At the HSE06@PBE level, SiGe$_3$N$_4$O$_2$ (P1, triclinic) shows a calculated widest gap near the Fermi level of 4.562 eV and a calculated gap between filled and empty levels of 4.562 eV.
According to DFT-LDA, O substituting for F (next to 1 Hg) in Cs2HgF4 (I4/mmm) (under -1.5% of biaxial strain in the (001) plane (on the ordered crystal's own axes), 1 in 20) has a calculated widest gap near the Fermi level of 1.651 eV and a calculated gap between filled and empty levels of 0.000 eV.
According to GGA-PBEsol, a neutral vacant aluminum site (site 1 of 3) in Be$_2$Al$_3$GaO$_8$ (Pm, monoclinic) (42-atom cell) has a calculated widest gap near the Fermi level of 3.087 eV and a calculated gap between filled and empty levels of 0.000 eV.
According to r²SCAN, a neutral aluminum-on-gallium antisite defect (site 3 of 4) in ordered Ga$_{0.8}$Al$_{0.2}$As (R3m, rhombohedral) (40-atom cell) has a calculated widest gap near the Fermi level of 1.172 eV and a calculated gap between filled and empty levels of 1.172 eV. Experiment gives Ga0.8Al0.2As (alloy, F-43m) a band gap of 1.76 eV (film, low temperature, -400 mV bias, photocurrent onset).